Simulation summary

TaSbO4 (#52) | r²SCAN | field gradient Vzz (Ta): 27.6 ×10²¹ V/m² | field gradient's asymmetry (Ta): 0.26 | quadrupole coupling size (Ta): 2119 MHz | highest NQR line (Ta): 451 MHz | field gradient Vzz (Sb): -33.7 ×10²¹ V/m² | field gradient's asymmetry (Sb): 0.36
Ba6Ge2N (#14) | r²SCAN | field gradient Vzz (Ge): 3.08 ×10²¹ V/m² | field gradient's asymmetry (Ge): 0.70 | quadrupole coupling size (Ge): 14.6 MHz | highest NQR line (Ge): 2.33 MHz | field gradient Vzz (N): -0.49 ×10²¹ V/m² | field gradient's asymmetry (N): 0.88
Ba6PtRu2O12Cl2 (#164) | r²SCAN | field gradient Vzz (Ru): 0.105 ×10²¹ V/m² | field gradient's asymmetry (Ru): 0.99 | quadrupole coupling size (Ru): 1.17 MHz | highest NQR line (Ru): 0.311 MHz | field gradient Vzz (Cl): -0.40 ×10²¹ V/m² | field gradient's asymmetry (Cl): 0.03
FrBaSbS4 (#11) | r²SCAN+rVV10 | field gradient Vzz (Fr): 11.0 ×10²¹ V/m² | field gradient's asymmetry (Fr): 0.97 | field gradient Vzz (Ba): -6.28 ×10²¹ V/m² | field gradient's asymmetry (Ba): 0.41 | quadrupole coupling size (Ba): 35.8 MHz | highest NQR line (Ba): 18.4 MHz